DFT results

magnesium germanium nitride (MgGeN₂) (space group I4̄2d) was studied in SevenNet-0 (machine-learned potential), where its unit cell volume equals 193.1 Å³ and its number of formula units Z equals 4. Br₂O₂ScZr (space group Pmm2) was studied in HSE06+D3, where its conventional cell volume (12 atoms) equals 237.1 Å³. Within rVV10, InS₃Sb (space group Cmc2₁) is found to have a unit cell volume (20 atoms) of 495.1 Å³. vanadium monoantimonide (VSb) (space group Cmcm) was studied in r2SCAN+rVV10, where its unit cell volume (Z = 4) equals 166.1 Å³. PdSnU (space group P6₃/mmc) was studied in DFT-r2SCAN, where its conventional cell volume (6 atoms) equals 125.5 Å³ and its volume per atom equals 20.91 Å³. BaNi₂Sb₂Ti (space group R3m) was studied in MACE-MPA-0 (machine-learned potential), where its unit cell volume (hexagonal axes, Z = 3) equals 414.8 Å³. B1 columbium carbide was studied in DFT-PBE, where its unit cell volume (8 atoms) equals 91.01 Å³. Ti2Cu4Ni2B (space group I4/mmm) was studied in DFT-HSE06, where its unit cell volume equals 217.2 Å³, its number of formula units Z equals 2 and its volume per atom equals 12.07 Å³.